Calculated properties

DFT-r2SCAN run on Ru2PdNiSiGe3 (space group Pm) finished: unit cell volume = 115.8 Å³, number of formula units Z = 1
PET-OMat-S (machine-learned potential) run on galena (PbS) (space group Fm-3m) finished: unit cell volume = 216.3 Å³, number of formula units Z = 4
DFT-r2SCAN run on Sr7Fe2O10 (space group R-3m) finished: unit cell volume (hexagonal axes, 57 atoms) = 900.0 Å³
r²SCAN+rVV10 run on Ca3PbI8 (space group P-3m1) finished: unit cell volume (12 atoms) = 490.1 Å³, volume per atom = 40.84 Å³
PBE0 run on chalcopyrite AgFeSe2 finished: unit cell volume = 393.9 Å³, number of formula units Z = 4
r²SCAN+U run on CaFeSn(PO4)3 (space group R3c) finished: unit cell volume (hexagonal axes, 108 atoms) = 1422 Å³
r²SCAN+rVV10 run on Tl2VO4(AsO4) (space group I-4m2) finished: unit cell volume (Z = 2) = 308.6 Å³
LAK run on Li2AgF3 (space group P-3m1) (remark: doubtful: the cell isn't fully relaxed) finished: unit cell volume (6 atoms) = 60.58 Å³